{"compound": "KCu2H3P2O8F2", "space_group": "C2/m, no. 12", "method": "PBEsol+U", "remark": "has imaginary modes; without LO-TO splitting", "highest zone-center phonon frequency [cm-1]": 3600}
{"compound": "cesium lead chloride", "space_group": "R-3c, no. 167", "method": "r²SCAN", "remark": "without LO-TO splitting", "highest zone-center phonon frequency [cm-1]": 253}
{"compound": "Be2Hg2STe3", "space_group": "Pmm2, no. 25", "system": "-3% biaxial (001) strain at constant perpendicular cell length", "method": "HSE06", "remark": "without LO-TO splitting", "highest zone-center phonon frequency [cm-1]": 530}
{"compound": "K2GeClBr5", "space_group": "I4mm, no. 107", "method": "PET-OMat-S (machine-learned potential)", "remark": "without LO-TO splitting", "highest zone-center phonon frequency [cm-1]": 268}
{"compound": "Sr3Hf2PbO9", "space_group": "P-3m1, no. 164", "method": "r²SCAN", "remark": "without LO-TO splitting", "highest zone-center phonon frequency [cm-1]": 845}
{"compound": "B19 TiPt", "system": "+1.5% [001] uniaxial strain", "method": "MEAM (force field)", "remark": "without LO-TO splitting", "highest zone-center phonon frequency [cm-1]": 303}
{"compound": "β-CrPO4", "space_group": "Cmcm", "method": "PBEsol+U", "remark": "without LO-TO splitting", "highest zone-center phonon frequency [cm-1]": 1176}
{"compound": "LiTiPdAl", "space_group": "F-43m, no. 216", "method": "PBEsol", "remark": "without LO-TO splitting", "highest zone-center phonon frequency [cm-1]": 444}
{"compound": "Zr2CSi", "space_group": "Pmn2_1, no. 31", "method": "PBEsol", "remark": "without LO-TO splitting", "highest zone-center phonon frequency [cm-1]": 495}
{"compound": "Pd2CuGa", "space_group": "P4/mmm, no. 123", "system": "+1.6% biaxial (001) strain at constant perpendicular cell length", "method": "PBEsol", "remark": "without LO-TO splitting", "highest zone-center phonon frequency [cm-1]": 214}
{"compound": "Pt4CoRuCu8", "space_group": "P2/m", "method": "MACE-MPA-0 (machine-learned potential)", "remark": "without LO-TO splitting", "highest zone-center phonon frequency [cm-1]": 238}
{"compound": "dihafnium nitride", "space_group": "I4_1/amd, no. 141", "system": "using the Ti2N cell parameters", "method": "PBEsol", "remark": "without LO-TO splitting", "highest zone-center phonon frequency [cm-1]": 768}